Within Stillinger-Weber (force field), Zn$_{2}$SSe (Cm) is found to have a unit-cell volume (24 atoms) of 513.8 Å³.

KGaV2O7 (P21/c) was studied in r2SCAN+U, where its unit-cell volume equals 608.5 Å³ and its number of formula units Z equals 4.

Within r²SCAN, Hg$_{2}$Cd$_{2}$SeTe$_{3}$ (Fmm2) is found to have a unit-cell volume of 1080 Å³, a number of formula units Z of 4 and a volume per atom of 33.74 Å³.

Cu$_{2}$Mn$_{2}$AsSb (P4mm) was studied in MACE-MPA-0 (machine-learned potential) (remark: not the ground state), where its unit-cell volume equals 96.66 Å³ and its number of atoms in the cell equals 6.

L12 ZrPt$_{3}$ (Pm$\bar{3}$m) was studied in LDA, where its unit-cell volume (4 atoms) equals 63.02 Å³.

Within r²SCAN, Cs2CdSbH (P21/m) is found to have a unit-cell volume (Z = 2) of 389.6 Å³.

Within PBEsol, ScIn$_{2}$GaAl$_{2}$N$_{6}$ (Cm) is found to have a unit-cell volume (Z = 2) of 306.8 Å³.

Within vdW-DF-C09, NiP$_{2}$TiSe$_{6}$ (C2) is found to have a unit-cell volume (Z = 2) of 444.0 Å³.

HgCd$_{4}$S$_{3}$Se$_{2}$ (R3m) was studied in LDA, where its unit-cell volume (hexagonal axes, 30 atoms) equals 772.1 Å³.

Within r²SCAN, V$_{2}$ReN$_{3}$ (P$\bar{6}$m2) is found to have a unit-cell volume (Z = 1) of 54.00 Å³ and a volume per atom of 9.000 Å³.

Within PET-OMat-S (machine-learned potential), Ti$_{3}$Cu$_{2}$Al (P4/mmm) is found to have a unit-cell volume of 89.88 Å³ and a number of formula units Z of 1.

Within SG4, Ti$_{2}$V$_{2}$CN (Imm2) is found to have a unit-cell volume of 141.1 Å³, a number of formula units Z of 2 and a volume per atom of 11.76 Å³.